Simulation summary

NdAsO4 (P21/c), Cr on As's site by the study of a defect in HSE06 (with r2SCAN's lattice and size correction) (remark: 4f levels left out) → HSE06 donor charge transition level below the conduction band minimum 3.79 eV, EA − E_VBM of the defect (HSE06) 3.25 eV, depth of the deepest CTL from the closest band edge (HSE06 hybrid functional) 3.05 eV